compound, symmetry, functional, remark, result
LiMnSbTe3, Cm, r²SCAN+rVV10, -, net moment per formula unit 0.00 μB
K3LiPu2O9, P-3m1, DFT (r2SCAN), -, total magnetic moment 0.00 μB per formula unit
tetragonal Fe5Ni intermetallic, P4/mmm, DFT (r2SCAN), not the ground state, total magnetic moment 14.47 μB per formula unit
Na6(SO4)2ClF, Fm-3m, DFT (r2SCAN), -, magnetic moment 0.00 μB per formula unit
orthorhombic FeCo6Ga5 intermetallic, Cmmm, hybrid DFT (HSE06), other calculations of this phase find no net moment, magnetic moment 9.26 μB/formula unit
hexagonal zirconium copper carbide Zr2CuC, P6_3/mmc, DFT (r2SCAN), -, magnetic moment per formula unit 0.00 μB
ScCo2Zn, Cmcm, BEEF-vdW, -, total magnetic moment 0.33 μB/formula unit
zinc-blende GeSi, F-43m, r²SCAN+rVV10, -, total magnetic moment 0.00 μB/formula unit
triclinic Ca(H2PO4)2·H2O, P-1, r²SCAN+rVV10, -, total spin moment per formula unit 0.00 μB
hexagonal strontium tantalum nitride SrTa2N4, P6_3, hybrid DFT (HSE06), -, net moment 0.00 μB/formula unit
monoclinic strontium molybdenum oxide SrMoO4, P2_1/c, r²SCAN+U, -, total magnetic moment 0.00 μB/formula unit
orthorhombic potassium lithium iron oxide K2LiFeO3, Cmme, DFT (r2SCAN), -, net magnetic moment 0.00 μB per formula unit
FePb2, I4/mcm, LDA (VWN), -, magnetic moment 2.32 μB/formula unit
Rb2UBr6, Fm-3m, PBEsol+SOC, -, magnetic moment per formula unit 1.62 μB
tetragonal RuNiPt2 intermetallic, P4/mmm, DFT (PBEsol), -, magnetic moment 0.49 μB/formula unit
rhombohedral scandium rhodium oxide ScRhO3, R-3, DFT (r2SCAN), -, magnetic moment per formula unit 0.00 μB
tetragonal Rh2Co12NiPt intermetallic, I4/mmm, DFT (PBEsol), another spin order may be lower, magnetic moment 21.87 μB/formula unit
tetragonal TaAl2 intermetallic, I4_1/amd, DFT (r2SCAN), -, total magnetic moment per formula unit 0.00 μB
tetragonal zinc beryllium selenide ZnBeSe2, I-42d, r²SCAN+rVV10, -, magnetic moment 0.00 μB per formula unit
TlCr2Se4, P2/m, r²SCAN+rVV10, -, magnetic moment per formula unit 5.22 μB
Lu5CdSc5SiO18, Pc, r²SCAN0, -, net magnetic moment 0.00 μB/formula unit
MnF2, P-31m, r²SCANh, -, total magnetic moment 1.67 μB per formula unit
tetragonal CuGa2AsS2, I-4m2, DFT (r2SCAN), -, total spin moment per formula unit 0.00 μB
LaNiTeO6, C2, DFT (r2SCAN), the magnetic order is undecided, magnetic moment 1.00 μB per formula unit